Mg₂Pd₂Al [#71] by r²SCAN → V_zz at the Mg nucleus -1.10 ×10²¹ V/m², Mg quadrupolar asymmetry parameter η_Q 0.45, modulus of the magnesium nuclear quadrupole coupling e²Qq/h 5.28 MHz, highest Mg NQR frequency 1.53 MHz, V_zz at the Pd nucleus -11.8 ×10²¹ V/m², Pd quadrupolar asymmetry parameter η_Q 0.17